formula  space group  method  F_vib(50 K) [meV per atom]  F_vib(100 K) [meV per atom]  F_vib(200 K) [meV per atom]  F_vib(298 K) [meV per atom]  F_vib(600 K) [meV per atom]  F_vib(1000 K) [meV per atom]
ZnAlPS  R3m  r2SCAN meta-GGA  48  46  34  12  -93  -291
DyAl₃  R3̄m  r2SCAN meta-GGA  39  37  23  -1  -117  -329
BaGaF₅  P2₁2₁2₁  r2SCAN meta-GGA  48  45  31  8  -101  -305
Ca₂Sb  I4/mmm  r²SCAN+rVV10  24  19  -4  -39  -188  -447